formula & space group & case & experimental value & functional & result \\
\hline
Ba2IrGa & R3m & - & - & r2SCAN+rVV10 & distance to the convex hull 0.0 meV atom⁻¹; crystal binding energy relative to isolated atoms 4.20 eV atom⁻¹; DOS at E$_F$ 0.92 per eV per atom; band-structure Sommerfeld coefficient γ$_{band}$ 8.64 mJ/(mol K²); mass density 6.15 g/cc; formation energy with SOC -0.420 eV atom⁻¹ \\
Ca5Zn4Al & P4/mmm & - & - & DFT-r2SCAN & distance to the convex hull 41 meV atom⁻¹; crystal binding energy relative to isolated atoms 2.21 eV atom⁻¹; DOS at E$_F$ 0.58 per eV per atom; band-structure Sommerfeld coefficient γ$_{band}$ 13.6 mJ/(mol K²); mass density 3.29 g/cc \\
HfFe$_2$Ge(110) & Fm$\bar{3}$m, no. 225 & 8.4-Å-thick slab & - & PBEsol+DMFT & γ$_{el}$ 20.988 mJ/(mol K²) \\
Y2Ag2Sn & P4/mbm & - & - & DFT-r2SCAN & distance to the convex hull 88 meV atom⁻¹; crystal binding energy relative to isolated atoms 3.92 eV atom⁻¹; DOS at E$_F$ 0.50 per eV per atom; band-structure Sommerfeld coefficient γ$_{band}$ 5.85 mJ/(mol K²); mass density 7.16 g/cc; formation energy with SOC -0.475 eV atom⁻¹ \\
GaAl$_4$ & I4/mmm, no. 139 & - & - & DFT-r2SCAN & distance to the convex hull 37 meV atom⁻¹; crystal binding energy relative to isolated atoms 3.40 eV atom⁻¹; DOS at E$_F$ 0.38 per eV per atom; band-structure Sommerfeld coefficient γ$_{band}$ 4.50 mJ/(mol K²); mass density 3.65 g/cc \\
Sc$_5$AlSn$_3$ & P6$_3$/mcm, no. 193 & - & - & DFT-r2SCAN & distance to the convex hull 52 meV atom⁻¹; crystal binding energy relative to isolated atoms 4.38 eV atom⁻¹; DOS at E$_F$ 0.86 per eV per atom; band-structure Sommerfeld coefficient γ$_{band}$ 18.18 mJ/(mol K²); mass density 5.08 g/cc; formation energy with SOC -0.660 eV atom⁻¹ \\
MgPd3P2 & C2/m & - & - & DFT-r2SCAN & distance to the convex hull 79 meV atom⁻¹; crystal binding energy relative to isolated atoms 4.01 eV atom⁻¹; DOS at E$_F$ 0.28 per eV per atom; band-structure Sommerfeld coefficient γ$_{band}$ 3.90 mJ/(mol K²); mass density 7.13 g/cc \\
Ba$_2$NiAl & R3m, no. 160 & - & - & PBEsol+DMFT & γ$_{el}$ 12.720 mJ/(mol K²) \\
Ca6Ag16P & Im-3m & - & - & DFT-r2SCAN & distance to the convex hull 0.0 meV atom⁻¹; crystal binding energy relative to isolated atoms 3.02 eV atom⁻¹; DOS at E$_F$ 0.39 per eV per atom; band-structure Sommerfeld coefficient γ$_{band}$ 21.2 mJ/(mol K²); mass density 6.73 g/cc \\
Ca$_5$Ga$_3$ & I4/mcm, no. 140 & - & - & DFT-r2SCAN & phonon entropy S$_{ph}$(50 K) 40.0 J/(mol K); phonon entropy S$_{ph}$(100 K) 121.6 J/(mol K); phonon entropy S$_{ph}$(200 K) 240.8 J/(mol K); phonon entropy S$_{ph}$(298 K) 316.0 J/(mol K); phonon entropy S$_{ph}$(600 K) 452.8 J/(mol K); phonon entropy S$_{ph}$(1000 K) 554.4 J/(mol K) \\
Ba$_2$AgP & R$\bar{3}$m, no. 166 & - & - & PET-OMAD-S (machine-learned potential) & lowest zone-centre optic mode frequency (negative when imaginary) 57.01 cm⁻¹; directionally averaged linear coefficient of thermal expansion (CTE) at 300 K 15.54 10⁻⁶/K; average Grüneisen parameter at 300 K 1.012; molar heat capacity at constant pressure and 300 K 98.92 J/(mol K); entropy at 298.15 K 198.60 J/(mol K) \\
NbIrCuAl & F$\bar{4}$3m, no. 216 & - & - & PBEsol+DMFT & γ$_{el}$ 0.392 mJ/(mol K²) \\
Ti2Co2Sn & R-3m & - & - & DFT-r2SCAN & distance to the convex hull 91 meV atom⁻¹; crystal binding energy relative to isolated atoms 4.72 eV atom⁻¹; DOS at E$_F$ 0.61 per eV per atom; band-structure Sommerfeld coefficient γ$_{band}$ 7.20 mJ/(mol K²); mass density 7.60 g/cc; formation energy with SOC -0.304 eV atom⁻¹ \\
SrNi$_7$ & P$\bar{3}$, no. 147 & element: Sr & - & a learned potential, harmonic, on a structure that the potential relaxed and DFT didn't & MLIP ratio of the top to the bottom of the first phonon gap (1 if gapless) 1; MLIP zero-point energy E$_{ZPE}$ 34.7 meV atom⁻¹; S$_{vib}$ (298 K, MLIP) 247.2 J/(mol K); Sr phonon band center (MLIP) 78 cm⁻¹ \\
tetragonal SrWO$_4$ & - & - & standard entropy 138 J/(mol K) (tetragonal, 298 K) & DFT-r2SCAN & phonon entropy S$_{ph}$(50 K) 13.8 J/(mol K); phonon entropy S$_{ph}$(100 K) 43.8 J/(mol K); phonon entropy S$_{ph}$(200 K) 97.8 J/(mol K); phonon entropy S$_{ph}$(298 K) 139.8 J/(mol K); phonon entropy S$_{ph}$(600 K) 228.6 J/(mol K); phonon entropy S$_{ph}$(1000 K) 300.6 J/(mol K) \\
MoSe$_2$ & R$\bar{3}$m, no. 166 & same cell size and shape as SnSe$_2$ & - & PBEsol+DMFT & γ$_{el}$ 24.150 mJ/(mol K²) \\
Mn$_2$Pd$_3$ & I4/mmm, no. 139 & - & - & DFT-r2SCAN & distance to the convex hull 18 meV atom⁻¹; crystal binding energy relative to isolated atoms 4.23 eV atom⁻¹; DOS at E$_F$ 0.28 per eV per atom; band-structure Sommerfeld coefficient γ$_{band}$ 3.25 mJ/(mol K²); mass density 9.65 g/cc \\
Cu$_3$NbS$_2$Te$_2$ & Cmm2, no. 35 & - & - & DFT-PBEsol & lowest zone-centre optic mode frequency (negative when imaginary) 67.98 cm⁻¹; directionally averaged linear coefficient of thermal expansion (CTE) at 300 K 11.63 10⁻⁶/K; average Grüneisen parameter at 300 K 0.846; molar heat capacity at constant pressure and 300 K 186.80 J/(mol K); entropy at 298.15 K 272.16 J/(mol K) \\
GaAlAs$_2$ & P2$_1$/m, no. 11 & - & - & DFT-r2SCAN & directionally averaged linear coefficient of thermal expansion (CTE) at 300 K 5.976 10⁻⁶/K; average Grüneisen parameter at 300 K 0.756; molar heat capacity at constant pressure and 300 K 91.12 J/(mol K); entropy at 298.15 K 119.40 J/(mol K) \\
BaPd2Ge3 & Cmcm & - & - & DFT-r2SCAN & distance to the convex hull 91 meV atom⁻¹; crystal binding energy relative to isolated atoms 4.17 eV atom⁻¹; DOS at E$_F$ 0.55 per eV per atom; band-structure Sommerfeld coefficient γ$_{band}$ 7.74 mJ/(mol K²); mass density 7.20 g/cc \\
TiRuTe & F$\bar{4}$3m, no. 216 & - & - & DFT-r2SCAN & lowest zone-centre optic mode frequency (negative when imaginary) 206.9 cm⁻¹; directionally averaged linear coefficient of thermal expansion (CTE) at 300 K 7.243 10⁻⁶/K; average Grüneisen parameter at 300 K 1.706; molar heat capacity at constant pressure and 300 K 70.17 J/(mol K); entropy at 298.15 K 89.22 J/(mol K) \\
HfRuTe & F-43m & - & - & DFT-r2SCAN & phonon entropy S$_{ph}$(50 K) 8.7 J/(mol K); phonon entropy S$_{ph}$(100 K) 33.6 J/(mol K); phonon entropy S$_{ph}$(200 K) 75.0 J/(mol K); phonon entropy S$_{ph}$(298 K) 102.6 J/(mol K); phonon entropy S$_{ph}$(600 K) 153.6 J/(mol K); phonon entropy S$_{ph}$(1000 K) 191.4 J/(mol K) \\
HfTaB$_4$ & Immm, no. 71 & - & - & DFT-r2SCAN & distance to the convex hull 23 meV atom⁻¹; crystal binding energy relative to isolated atoms 7.40 eV atom⁻¹; DOS at E$_F$ 0.21 per eV per atom; band-structure Sommerfeld coefficient γ$_{band}$ 3.00 mJ/(mol K²); mass density 11.79 g/cc; formation energy with SOC -0.881 eV atom⁻¹ \\
NbAl & P6$_3$/mmc, no. 194 & - & - & PET-OMAD-S (machine-learned potential) & entropy at 298.15 K 57.96 J/(mol K) \\
FeIr$_3$ & Pm$\bar{3}$m, no. 221 & +0.8% axial strain in the [001] direction & - & PBEsol+DMFT & γ$_{el}$ 14.844 mJ/(mol K²) \\
B27-TiB & - & - & linear thermal expansion coefficient 8.6 10⁻⁶/K, standard entropy 24.24 J/(mol K) (298 K) & DFT-PBEsol & lowest zone-centre optic mode frequency (negative when imaginary) 253.2 cm⁻¹; directionally averaged linear coefficient of thermal expansion (CTE) at 300 K 5.644 10⁻⁶/K; average Grüneisen parameter at 300 K 1.296; molar heat capacity at constant pressure and 300 K 36.00 J/(mol K); entropy at 298.15 K 27.44 J/(mol K) \\
FeRhPt$_2$ & Cmmm, no. 65 & - & - & DFT-r2SCAN & distance to the convex hull 39 meV atom⁻¹; crystal binding energy relative to isolated atoms 5.60 eV atom⁻¹; DOS at E$_F$ 0.83 per eV per atom; band-structure Sommerfeld coefficient γ$_{band}$ 7.80 mJ/(mol K²); mass density 15.94 g/cc; formation energy with SOC -0.222 eV atom⁻¹ \\
ZrO2 & Pnma & - & ZrO2 (phase not stated): standard entropy 12.03 cal/(mol K) (298 K) & DFT-r2SCAN & phonon entropy S$_{ph}$(50 K) 2.1 J/(mol K); phonon entropy S$_{ph}$(100 K) 9.9 J/(mol K); phonon entropy S$_{ph}$(200 K) 30.9 J/(mol K); phonon entropy S$_{ph}$(298 K) 50.7 J/(mol K); phonon entropy S$_{ph}$(600 K) 95.1 J/(mol K); phonon entropy S$_{ph}$(1000 K) 131.4 J/(mol K) \\
K$_2$CdSn & Cmcm, no. 63 & - & - & DFT-r2SCAN & phonon entropy S$_{ph}$(50 K) 44.4 J/(mol K); phonon entropy S$_{ph}$(100 K) 97.2 J/(mol K); phonon entropy S$_{ph}$(200 K) 161.2 J/(mol K); phonon entropy S$_{ph}$(298 K) 200.0 J/(mol K); phonon entropy S$_{ph}$(600 K) 269.2 J/(mol K); phonon entropy S$_{ph}$(1000 K) 320.0 J/(mol K) \\
TiRhIrCu & F-43m & - & - & DFT-r2SCAN & distance to the convex hull 76 meV atom⁻¹; crystal binding energy relative to isolated atoms 5.83 eV atom⁻¹; DOS at E$_F$ 0.83 per eV per atom; band-structure Sommerfeld coefficient γ$_{band}$ 7.80 mJ/(mol K²); mass density 12.33 g/cc; formation energy with SOC -0.541 eV atom⁻¹ \\
Y$_3$Cu$_2$B$_2$N$_3$ & I4/mmm, no. 139 & - & - & DFT-r2SCAN & distance to the convex hull 51 meV atom⁻¹; crystal binding energy relative to isolated atoms 5.90 eV atom⁻¹; DOS at E$_F$ 0.25 per eV per atom; band-structure Sommerfeld coefficient γ$_{band}$ 6.0 mJ/(mol K²); mass density 6.14 g/cc \\
A15 Mo$_3$Ir & - & -2% axial strain in the [111] direction & - & PBEsol+DMFT & γ$_{el}$ 12.080 mJ/(mol K²) \\